Crystal; Space group; Case; Theory; Remark; Result
AgLa2CsSe4; Cmcm; -; r2SCAN+rVV10; -; "lanthanum 4f band centre (filled states only, valence band top at zero) -1.10 eV; 4p orbital population per Se atom (occupied states) 4.8; selenium 4p band centre (filled states only, valence band top at zero) -1.77 eV"
keatite (silica); P43212; Cr replacing Si; the study of a defect (r2SCAN, along one configuration coordinate); -; "full width at half maximum of the defect emission at 300 K 0.90 eV; Huang-Rhys factor of the defect 17.0"
chalcopyrite ZnSiSb2; -; Li replacing Zn; DFT-HSE06; -; "(0/−) defect level above the top of the valence band 0.01 eV; (0/−) defect level below the bottom of the conduction band 1.16 eV"
Ni2SnO5; P-1; -; r2SCAN+U+rVV10; -; E_form -1.28 eV per atom
Y4GaAsSe2; P2/m; -; DFT-r2SCAN; -; "L* (CIELAB colour) 63; a* (CIELAB colour) 3; color parameter b* 1; C* (CIELAB color) 3"
YPt6Ge; P4/mmm; -; DFT-r2SCAN; -; "unscreened Drude plasma frequency ħω_p 3.70 eV; minimum unscreened ħω_p over polarizations 3.56 eV; energy of the lowest plasmon mode 13.17 eV; percentage of solar radiation absorbed by an opaque slab 43 %; visible light transmission (VLT) through a 10 nm film 16 %; hyperbolic window width 0.00 eV"
IrYH6; R-3m; -; DFT-r2SCAN; -; "4d orbital population per Y atom (occupied states) 1.7; yttrium 4d band centre (filled states only, valence band top at zero) -3.38 eV; 5d orbital population per Ir atom (occupied states) 8.0; iridium 5d band centre (filled states only, valence band top at zero) -2.69 eV; 1s orbital population per H atom (occupied states) 1.2; hydrogen 1s band centre (filled states only, valence band top at zero) -4.09 eV"
K2PtS2(011) grown on InP(110); -; -; r2SCAN+rVV10; -; "work of separation W_sep 0.34 J/m2; shortest interatomic distance across the interface 2.89 Å; dipole potential step across the interface -1.34 eV"
NbSeO5; P1; Bi replacing Nb (6-fold site), 1 in 4; r2SCAN+rVV10; -; energy of substitution 7.32 eV
Ca2BaSi3O9; P-1; -; r2SCAN + spin-orbit coupling; -; "energy separation of the spin-split valence bands 0.00 meV; valence-band spin-splitting constant 0.00 eV Å; energy separation of the spin-split conduction bands 0.00 meV; k-linear conduction-band spin-splitting coefficient 0.00 eV Å"
AlAgSi2O6; C2/c; -; DFT-r2SCAN; -; "4d orbital population per Ag atom (occupied states) 9.9; silver 4d band centre (filled states only, valence band top at zero) -1.77 eV; 3p orbital population per Al atom (occupied states) 0.7; aluminum 3p band centre (filled states only, valence band top at zero) -4.87 eV; 3p orbital population per Si atom (occupied states) 0.9; silicon 3p band centre (filled states only, valence band top at zero) -5.66 eV"
Hg2P2O7·2H2O; P-1; N replacing O, site 2i at 0.12 0.17 0.56, in equilibrium with the phases into which the crystal would decompose; r2SCAN with HSE06 band edges; -; "defect formation energy at the valence band maximum (q = +1) 1.70 eV; defect formation energy at the valence band maximum (q = -1) 5.61 eV"
IrGaGe; F-43m; -; DFT-r2SCAN; -; "interband contribution to ε2 at 0.5 eV 36; interband contribution to ε2 at 0.75 eV 38; interband contribution to ε2 at 1 eV 34; interband contribution to ε2 at 1.25 eV 25; interband contribution to ε2 at 1.5 eV 12; interband contribution to ε2 at 2 eV 7.3"
Zn5Rb2As4; Cmcm; -; DFT-HSE06; -; calculated minimum direct band gap 1.34 eV
AgY7S5; Cmcm; -; DFT-r2SCAN; -; "Ag 4d projected DOS at the Fermi level (states/eV per Ag atom) 0.083; Y 4d projected DOS at the Fermi level (states/eV per Y atom) 0.79; S 3p projected DOS at the Fermi level (states/eV per S atom) 0.074"
MgO(100) grown on Ba2In2O5(100); -; -; r2SCAN+rVV10; -; shortest interatomic distance across the interface 1.96 Å
Ni5CoFe2; Pmmm; -; DFT-r2SCAN; -; "DOS near EF (about ±0.2 eV) 0.427 states/eV per atom; spin polarization near the Fermi level -34.07 %; maximum local spin moment 3.059 μB"
SnLiN; C2/m; -; r2SCAN+rVV10; -; resistivity–mean free path product along the worst axis 790 ×10⁻¹⁶ Ω m²
RhCo5Te12; C2/m; -; r2SCAN+rVV10; -; "Co 3d projected DOS at the Fermi level (states/eV per Co atom) 0.56; Rh 4d projected DOS at the Fermi level (states/eV per Rh atom) 0.26; Te 5s projected DOS at the Fermi level (states/eV per Te atom) 0.010; Te 5p projected DOS at the Fermi level (states/eV per Te atom) 0.38"
AgPd3Fe; Cmcm; -; DFT-r2SCAN; -; magnetic moment 0.83 μB/atom
GaSe2; P-1; -; r2SCAN+rVV10; -; minimum Ga–Se interatomic distance 2.35 Å
B4P2AsSb; R3m; -; DFT-PBEsol; -; static dielectric constant ε0 10.5
Ag3SbTe3; R-3; -; r2SCAN+rVV10; -; "electric field gradient Vzz at Te -17.2 ×10²¹ V/m²; asymmetry parameter η of the Te EFG tensor 0.23"
SnTa3B2; P63/mmc; -; DFT-r2SCAN; metallic, and in good metals electrons carry most of the heat; "B/G 1.73; longitudinal speed of sound 5.20 km s⁻¹; transverse acoustic velocity 2.97 km s⁻¹; mean sound speed 3.30 km s⁻¹; Debye temperature TD 400 K; minimum lattice thermal conductivity κ_min 1.0 W m⁻¹ K⁻¹"